Simulation summary

SrNi2F6 in P-31m, No. 162; Boltzmann equation in r²SCAN+U (remark: without scattering by spins); ratio of the best direction's lattice thermal conductivity to the worst's at 300 K by the Boltzmann equation in r2SCAN+U 1.31; lattice thermal conductivity in its worst direction at 300 K by the Boltzmann equation in r2SCAN+U 3.62 W/(m K); mean lattice thermal conductivity at 300 K by the Boltzmann equation in r2SCAN+U 4.37 W/(m K)